DFT results

Within r2SCAN, hexagonal LuNiZn4 (P-6m2, hexagonal) is found to have an abs(C_Q) for Ni of 4.98 MHz and a position of the highest-frequency peak in the nickel NQR spectrum of 2.49 MHz. Within r2SCAN+rVV10, orthorhombic La2BiCuSe5 (Cmc21, orthorhombic) is found to have an abs(C_Q) for Cu of 22.0 MHz and a position of the highest-frequency peak in the copper NQR spectrum of 11.2 MHz. Within r2SCAN, tetragonal CaPd8Cu4 (I4/mmm, tetragonal) is found to have an abs(C_Q) for Cu of 9.14 MHz and a position of the highest-frequency peak in the copper NQR spectrum of 4.65 MHz. trigonal Ca6N3I2Br (P-3m1, trigonal) was studied in r2SCAN, where its abs(C_Q) for Br equals 61.0 MHz and its position of the highest-frequency peak in the bromine NQR spectrum equals 30.5 MHz.